formula; symmetry; method; result
rhombohedral Al4P3As; R3m; PET-MAD-S 1.6 (machine-learned potential); "volume of the conventional unit cell (hexagonal axes) 506.4 Å³; number of formula units Z 3"
cubic Gd2O3; -; DFT (r2SCAN); "cell volume (Z = 16) 1260 Å³; volume per atom 15.75 Å³"
Mg5IrPd4; P4/mmm; DFT (r2SCAN); unit cell volume (10 atoms) 154.6 Å³
orthorhombic Au5Cu2Ni2; Imm2; DFT (PBEsol); "cell volume V 258.2 Å³; number of formula units Z 2"
Heusler FeCo2Ge; Fm-3m; DFT (r2SCAN); cell volume (Z = 4) 185.7 Å³
RbWF6; R-3; r2SCAN+rVV10; "unit-cell volume (hexagonal axes) 363.1 Å³; number of atoms in the cell 24"
orthorhombic ScZnGaGe; Pmmm; MACE-MPA-0 (machine-learned potential); "unit-cell volume (4 atoms) 68.27 Å³; volume per atom 17.07 Å³"
monoclinic MgS4; C2; r2SCAN+rVV10; "volume of the conventional unit cell 229.0 Å³; number of formula units Z 2"
ZrVP; Pnma; DFT (PBEsol); "volume of the conventional unit cell 178.7 Å³; number of formula units Z 4"
C14H18I2N2P2; P21; r2SCAN+rVV10; "unit cell volume 855.8 Å³; number of atoms in the cell 76"
tetragonal PdAuAgIn; P4_2/mmc; SevenNet-0 (machine-learned potential); "unit cell volume 143.8 Å³; number of atoms in the cell 8"
monoclinic Zn2Ge2SbAs3; C2; hybrid DFT (HSE06); unit-cell volume (16 atoms) 384.1 Å³
triclinic CsHIF7; P-1; PET-MAD-S 1.6 (machine-learned potential); "cell volume 328.1 Å³; number of formula units Z 2"
trigonal Mg2ZnO3; P-3m1; DFT-LDA; unit cell volume (Z = 1) 54.91 Å³
orthorhombic SrZn2GaSn; Imm2; hybrid DFT (HSE06); "volume of the conventional unit cell 224.8 Å³; number of atoms in the cell 10"
hexagonal SnAg; P6_3/mmc; HSEsol; "unit cell volume 89.55 Å³; number of atoms in the cell 4"